Calculated properties

Cs2F6KRh (Fm-3m, no. 225) was studied in r2SCAN+rVV10, where its unit cell volume equals 725.2 Å³ and its number of atoms in the cell equals 40.
Mn2RuSn (Pmmn, no. 59) was studied in r²SCAN, where its volume of the unit cell equals 125.2 Å³ and its number of formula units Z equals 2.